Simulation summary

AlRuCrHf (space group F-43m), (110)-oriented surface, 19.8 Å slab / mBEEF (remark: doubtful: it includes the strain energy of another functional's geometry) / surface energy γ: 2.37 J/m²
Zn2Ru4Fe2Mo2TiSb (space group I4/mmm), (001)-oriented surface / r2SCAN meta-GGA / surface energy γ: 2.17 J/m²
Ir5Y2B4 (space group Fmmm), (010)-oriented surface, top layer a half-occupied layer of Y2Ir, then 2 B / r2SCAN meta-GGA / surface energy γ: 2.07 J/m²
corundum-type In2S3, (10-10)-oriented surface, 5.7 Å slab / PBEsol+D3(BJ) (remark: doubtful: it includes the strain energy of another functional's geometry) / surface energy γ: 0.76 J/m²